Computed values

C₁₄H₁₆N₂NiO₆ (space group P2₁/c) by r2SCAN+rVV10 → unit cell volume (78 atoms) 658.3 Å³, volume per atom 8.440 Å³
LaB₃O₆ (space group P2₁) by r2SCAN meta-GGA → volume of the unit cell (Z = 2) 177.4 Å³, volume per atom 8.870 Å³
LuAuGe (space group P6₃mc) by RPBE → cell volume V 126.7 Å³, number of formula units Z 2, volume per atom 21.11 Å³
cubic Laves phase ZrZn₂ by r2SCAN meta-GGA → unit-cell volume 396.4 Å³, number of atoms in the cell 24, volume per atom 16.52 Å³
RbH3P2O6 (space group P-1) by r2SCAN meta-GGA → cell volume 318.5 Å³, number of atoms in the cell 24
Zr₃Te₂Se (space group C2/m) by rev-vdW-DF2 → volume of the conventional unit cell 564.6 Å³, number of formula units Z 4
half-Heusler MnPtSn (space group F4̄3m) by r2SCAN meta-GGA → cell volume 239.8 Å³, number of formula units Z 4
Ru₂N (space group I4₁/amd) by r2SCAN meta-GGA → unit cell volume (12 atoms) 135.1 Å³
KLuMn2F8 (space group I422) by PBE+U → volume of the conventional unit cell 345.4 Å³, number of formula units Z 2
Mo4GeSn3 (space group P-6m2) by r2SCAN meta-GGA → unit cell volume (8 atoms) 144.7 Å³
CuPt-ordered In₂PAs by GGA-PBEsol → volume of the unit cell (hexagonal axes, 12 atoms) 319.6 Å³
TaCl₅ (space group C2/m) by vdW-DF-cx → volume of the conventional unit cell 1984 Å³, number of atoms in the cell 72